Crystal & Symmetry & System & Functional & Result \\
\hline
B3 beryllium telluride & - & substitutional rhodium impurity at the beryllium site (Rh$_{Be}$), site fraction 1/27 & PBEsol+DMFT & largest lasting moment of a d shell in the paramagnet 1.794 μB; largest instantaneous moment of a d shell 1.979 μB \\
hexagonal Mg$_3$IrPt$_2$In$_3$ intermetallic & P$\bar{6}$2m, no. 189 & - & r2SCAN & states at the Fermi level per eV per atom of its element (Ir 5d) 0.69; states at the Fermi level per eV per atom of its element (Pt 5d) 0.17; states at the Fermi level per eV per atom of its element (In 5s) 0.073; states at the Fermi level per eV per atom of its element (In 5p) 0.40 \\
LaCmO2Cl2 & P4mm & - & r2SCAN & electrons per atom (filled shells, Cm 5f) 7.1; band centre from the valence band top (filled shells, Cm 5f) -0.77 eV; electrons per atom (filled shells, O 2p) 4.7; band centre from the valence band top (filled shells, O 2p) -1.79 eV; electrons per atom (filled shells, Cl 3p) 5.4; band centre from the valence band top (filled shells, Cl 3p) -2.38 eV \\
hexagonal SrAl$_3$ intermetallic & P6$_3$/mmc, no. 194 & - & r2SCAN & shear modulus 35 GPa; Young's modulus 88 GPa \\